DFT results

## CoMnAs (P$\bar{6}$2m, hexagonal)
r²SCAN results
unscreened plasma frequency: 3.36 eV
rms band velocity at the Fermi level: 3.55 ×10⁵ m/s
ρ·λ: 16.9 ×10⁻¹⁶ Ω m²
ω$_{p}$,min: 2.87 eV
largest principal value of ω$_{p}$: 4.18 eV
resistivity × MFP along the best axis: 10.2 ×10⁻¹⁶ Ω m²

## Rh$_{2}$CrO$_{6}$ (P4$_{2}$/mnm, tetragonal)
r²SCAN results
Curie point temperature: 250 K
T$_{MFA}$: 333 K
asymptotic Curie temperature: 333 K
magnon bandwidth: 134 meV

## AuTlCl$_{2}$F$_{2}$ (C2/c, monoclinic)
r²SCAN+rVV10 results
Tl 6s orbital occupancy per atom: 2.0
Tl 6s-band center vs. VBM (occupied states): -2.30 eV
Tl 6p orbital occupancy per atom: 0.4
Tl 6p-band center vs. VBM (occupied states): -2.71 eV
Au 5d orbital occupancy per atom: 8.8
Au 5d-band center vs. VBM (occupied states): -3.87 eV

## olivine ScLiGeO$_{4}$, holes
HSE06 + spin-orbit coupling results
thermoelectric power (TEP) at 900 K with doping of 1e+18 per cubic centimetre: 812 uV/K
thermoelectric power (TEP) at 900 K with doping of 1e+19 per cubic centimetre: 614 uV/K
thermoelectric power (TEP) at 900 K with doping of 1e+20 per cubic centimetre: 416 uV/K
thermoelectric power (TEP) at 900 K with doping of 1e+21 per cubic centimetre: 220 uV/K

## B2 RuAl (Pm-3m)
r²SCAN results
heat of formation: -0.7 eV atom⁻¹
observed: formation enthalpy -120 kJ/mol

## Al$_{4}$GaInSb$_{4}$P$_{2}$ (Cm, monoclinic), on the lattice of InGaAl4Sb4As2
HSE results
calculated minimum direct energy gap: 0.698 eV

## Ag2ZnGa3 (Pmm2)
r²SCAN results
perceptual lightness L*: 93
a* value: 0.00
yellowness (b*): 1
colour coordinate C* (CIELAB): 1

## PdCuY$_{2}$O$_{6}$ (P2$_{1}$/c, monoclinic)
r²SCAN results
remark: elastically unstable
volumetric mass density: 6.51 g cm⁻³

## LiRbN$_{2}$H$_{4}$S$_{2}$O$_{6}$ (P$\bar{1}$, triclinic)
r²SCAN results
heat of formation: -1.2 eV atom⁻¹

## delta-Y2S3 (P21/m), (10-2) surface, ending in S over S and 2 S, from the bulk band edges
r²SCAN results
surface electron affinity: 4.6 eV

## W$_{2}$ZnMgN$_{4}$ (P$\bar{3}$m1, trigonal)
r²SCAN results
average LO phonon energy: 36 meV

## Pd$_{6}$Gd$_{2}$Si (R$\bar{3}$m, rhombohedral)
r²SCAN results
unscreened plasma frequency: 4.23 eV
rms band velocity at the Fermi level: 6.20 ×10⁵ m/s
ρ·λ: 18.2 ×10⁻¹⁶ Ω m²
ω$_{p}$,min: 3.46 eV
largest principal value of ω$_{p}$: 5.45 eV
resistivity × MFP along the best axis: 11.8 ×10⁻¹⁶ Ω m²

## GaInZn$_{2}$O$_{5}$ (P6$_{3}$/mmc, hexagonal), at 600 K
r²SCAN results
median free path ℓ of the phonons that carry heat: 47 nm
median heat-carrier speed: 2.8 km s⁻¹
median τ of heat-carrying phonons: 15 ps

## Y$_{2}$OSeF$_{2}$ (P6$_{3}$/m, hexagonal)
r²SCAN results
calculated smallest direct gap: 3.37 eV

## kappa-gallium oxide, holes
r²SCAN + spin-orbit coupling results
remark: The holes are so heavy that they may hop rather than move in bands, which the calculation assumes
maximum PF/τ at 300 K: 6.9 ×10¹⁰ W/(m K² s)
maximum PF/τ at 600 K: 7.7 ×10¹⁰ W/(m K² s)
maximum PF/τ at 900 K: 8.4 ×10¹⁰ W/(m K² s)

## orthorhombic PdS$_{2}$ (001) on cubic Si (100)
r²SCAN+rVV10 with HSE06 band edges results
VBO (film − the substrate): -0.193 eV
CBO (film − the substrate): -0.403 eV

## F-43m ZnTe(110) on Pnma BaCu2Se2(001)
r²SCAN+rVV10 with HSE06 band edges results
VBO (film − the substrate): -0.265 eV
CBO (film − the substrate): 0.0789 eV

## Ba$_{2}$MnB$_{2}$O$_{6}$ (R$\bar{3}$m, rhombohedral)
r²SCAN+U results
effective mass of electrons in the (001) plane: 0.64 mₑ
conduction-band effective mass along c: 0.34 mₑ

## K$_{7}$O$_{2}$I$_{2}$Br (I4/mmm, tetragonal)
r²SCAN+rVV10 results
oxygen electric field gradient (V$_{zz}$): 0.21 ×10²¹ V/m²
EFG asymmetry parameter η at the O site: 0.00
magnitude of the O quadrupole coupling constant: 0.128 MHz
max. NQR freq. (O): 0.039 MHz
iodine electric field gradient (V$_{zz}$): -0.90 ×10²¹ V/m²
EFG asymmetry parameter η at the I site: 0.00

## ZrCu2Sn (P63/mmc)
r²SCAN results
ab-plane electron-phonon resistivity at 300 K: 26.45 μΩ·cm
c-axis resistivity due to electron-phonon scattering at 300 K: 25.58 μΩ·cm
electron-phonon interaction constant lambda: 0.148
electron mean free path (EMFP) at 300 K: 19.88 nm

## C3H8ON2 (Fdd2)
r²SCAN and r²SCAN+rVV10 results
electronic part of the relative permittivity (ε$_{el}$): 2.35
ionic dielectric constant ε$_{ion}$: 0.77
real part of the refractive index: 1.53
birefringence: 0.066
normal-incidence reflectivity from ε$_{∞}$: 0.044
electronic contribution to the polarizability: 8.75 Å³ per formula unit

## bismuth oxide (P3$_{1}$21, trigonal)
r²SCAN results
calculated smallest direct gap: 3.36 eV
observed: Bi2O3 (β, tetragonal, P-421c): band gap 2.58 eV

## CuHf$_{3}$Si$_{3}$ (C2/m, monoclinic)
r²SCAN results
DOS at the Fermi level: 0.33 per eV per atom

## 1T-zirconium disulfide
r²SCAN+D4 results
modulus of elasticity in shear: 23 GPa
Young's modulus: 57 GPa